DFT results

compound; symmetry; theory; result
Ti2NiH4; I4/mmm, tetragonal; GGA-PBE; "volume of the conventional unit cell 104.6 Å³; number of formula units Z 2"
Ca2LaPd4Ga2; C2/m; r2SCAN meta-GGA; "volume of the conventional unit cell 382.0 Å³; number of atoms in the cell 18"